[r²SCAN+SOC] As4 Li1 Pt3 Sr2 (P-4m2, tetragonal): unit cell volume = 199.9 Å³, number of atoms in the cell = 10
[r2SCAN] Cd3GeO (Pm-3m): unit cell volume = 95.15 Å³, number of atoms in the cell = 5
[PBE] La3 O12 Ti4 (Amm2, orthorhombic): unit cell volume = 478.8 Å³, number of formula units Z = 2
[r2SCAN] F5 Sr2 (C2/m, monoclinic): unit cell volume (Z = 4) = 463.4 Å³